Calculated properties

Q: What does r2SCAN+rVV10 give for a-Si27.4Al6.2B5O41.2N20.3 (remark: a learned potential made the glass)?
A: The density is 2.583 g/cm³, the Young's modulus is 122.105 GPa, the mean coordination of the cations is 3.870, the mean bond length is 1.666 Å and the formation energy is -2.232 eV/atom.

Task: estimate the r2SCAN+rVV10 result for a-Ga-In-Sn-Zn-O (cation ratio Ga:In:Sn:Zn = 31:29:21:19) (remark: a learned potential made the glass).
Answer: density 6.165 g/cm³, Young's modulus 108.478 GPa, mean coordination of the cations 5.150, mean bond length 2.039 Å and formation energy -1.815 eV/atom

Q: What does DFT-r2SCAN give for Al2Cs2Sb2O7 (P-3m1)?
A: The density is 4.41 g/cm³, the energy above competing phases is -46 meV/atom and the cohesive energy is 4.90 eV/atom.

Q: What does DFT-r2SCAN give for YPS (P4/nmm)?
A: The density is 4.33 g/cm³.

Task: estimate the DFT-PBEsol result for PdCo2Y2 (I4/mmm).
Answer: density 7.25 g/cm³, energy above competing phases 271 meV/atom and states at Fermi level 0.84 per eV per atom

Q: What does DFT-r2SCAN give for WY7Si8O28 (P1)?
A: The density is 4.40 g/cm³, the energy above competing phases is 51 meV/atom and the cohesive energy is 6.82 eV/atom.

Task: estimate the DFT-r2SCAN result for Li2Ni2H5 (P4/mmm).
Answer: density 3.70 g/cm³, energy above competing phases 18 meV/atom, cohesive energy 2.95 eV/atom and states at Fermi level 0.14 per eV per atom

Task: estimate the r2SCAN+rVV10 result for La4BiSbO10 (P21) (no spin).
Answer: density 7.19 g/cm³ and cohesive energy 6.16 eV/atom

Task: estimate the r2SCAN+rVV10 result for a-Zr-Y-La-Hf-O (cation ratio Zr:Y:La:Hf = 47:28:18:7) (remark: a learned potential made the glass).
Answer: density 5.798 g/cm³, Young's modulus 119.674 GPa, mean coordination of the cations 6.387, mean bond length 2.241 Å and formation energy -3.753 eV/atom

Task: estimate the r2SCAN+U result for HgCu2Ra2Tl2O8 (I4mm).
Answer: density 9.65 g/cm³ and formation energy with spin-orbit coupling -1.310 eV/atom

Task: estimate the r2SCAN+U result for RuNiSr2O6 (I4/m).
Answer: density 5.96 g/cm³

Task: estimate the r2SCAN+D3(BJ) result for GaAlSe3 (Cmc21).
Answer: density 4.768 g/cm³, mean distance to the nearest neighbour 2.405 Å, lattice constant a 3.788 Å, lattice constant b 19.71 Å, lattice constant c 6.224 Å and mean distance from Ga to its 6 nearest neighbours 2.619 Å

Q: What does DFT-r2SCAN give for Lu2MoO5 (C2/m)?
A: The density is 8.60 g/cm³, the energy above competing phases is 68 meV/atom and the cohesive energy is 6.72 eV/atom.

Q: What does DFT-r2SCAN give for Th2CoB10 (Pbam)?
A: The density is 7.98 g/cm³, the energy above competing phases is -72 meV/atom, the cohesive energy is 6.66 eV/atom and the states at Fermi level is 0.20 per eV per atom.

Task: estimate the DFT-HSE06 result for Pb3Mg4S6Se (R3m).
Answer: density 4.214 g/cm³, mean distance to the nearest neighbour 2.568 Å, lattice constant a 4.125 Å, lattice constant c 79.42 Å and mean distance from the Pb site to its 4 nearest neighbours 2.853 Å

Task: estimate the r2SCAN+U result for Ni2NbO5 (P1).
Answer: density 5.86 g/cm³

Task: estimate the DFT-r2SCAN result for LuMn4Be10SiAs9 (Cm).
Answer: density 5.00 g/cm³, energy above competing phases 86 meV/atom and cohesive energy 3.73 eV/atom

As measured, Ga2S3 (Cc) has a cohesive energy of 3.92 eV per atom (heats of formation). As measured, Ga2S3 (β) has a density of 3.63 g/cm³ (300 K).
Task: estimate the r2SCAN+rVV10 result for Ga2S3 (gallium(III) sulfide) (P-3c1).
Answer: density 2.90 g/cm³, energy above competing phases 47 meV/atom and cohesive energy 3.83 eV/atom

Q: What does r2SCAN+U give for V3Nb6O11 (P-3m1)?
A: The density is 5.95 g/cm³, the energy above competing phases is 183 meV/atom and the states at Fermi level is 0.16 per eV per atom.

Q: What does r2SCAN+rVV10 give for VAg3Se4 (P-43m)?
A: The density is 5.09 g/cm³, the energy above competing phases is 66 meV/atom and the cohesive energy is 3.49 eV/atom.

Q: What does DFT-r2SCAN give for Ga3InCu4Ca2 (P-4m2)?
A: The density is 5.98 g/cm³.

Q: What does DFT-r2SCAN give for AlIn5As4Sb2 (Pmm2)?
A: The density is 5.347 g/cm³, the mean distance to the nearest neighbour is 2.631 Å, the lattice constant a is 4.368 Å, the lattice constant b is 13.16 Å, the lattice constant c is 6.182 Å and the mean distance from the As site to its 4 nearest neighbours is 2.642 Å.

Q: What does r2SCAN+U give for CuMn5(PO4)6 (P1)?
A: The density is 3.53 g/cm³.

Q: What does DFT-r2SCAN give for UErC2 (R-3m)?
A: The density is 11.32 g/cm³, the energy above competing phases is -24 meV/atom and the states at Fermi level is 0.36 per eV per atom.